First-principles data

* ScPt₃Al₂ in P6₃/mmc, #194, neutral Pt antisite on the Sc site (PtSc), 48-atom supercell, referenced to the pure elements: DFT (r2SCAN) (remark: doubtful) formation energy 3.39 eV
* CaO₃ in Aea2, #41: r²SCAN shifted to the HSE06 gap refractive index at 589 nm (along a) 1.72, refractive index at 589 nm (along b) 1.77, refractive index at 589 nm (along c) 1.70
* ordered Sc₃Ga₁.₅Al₀.₅ in P2₁/m, #11: DFT (r2SCAN) electrons per atom (filled shells, Al 3p) 2.6, band centre from the Fermi level (filled shells, Al 3p) -2.12 eV
* Ba8CaCdSc2Ru2Mo2O24 in Pmm2: r²SCAN+U+rVV10 net magnetic moment 0.00 μB/atom